DFT results

Q: What does r²SCAN give for Ba$_3$In$_7$Ga$_4$ in C2/m?
A: The energy above the ground-state hull is 77 meV/atom, the crystal binding energy relative to isolated atoms is 2.90 eV per atom, the D(E$_F$) is 0.39 per eV per atom, the band-structure Sommerfeld coefficient γ$_{band}$ is 12.9 mJ/(mol K²) and the calculated density is 6.46 g/cm^3.

Task: estimate the r²SCAN result for Rb2PtNpO6 in I4/mmm.
Answer: energy above the ground-state hull 91 meV/atom, crystal binding energy relative to isolated atoms 4.85 eV per atom, D(E$_F$) 0.23 per eV per atom, band-structure Sommerfeld coefficient γ$_{band}$ 5.3 mJ/(mol K²), calculated density 6.88 g/cm^3 and E$_{form}$ (SOC) -2.036 eV per atom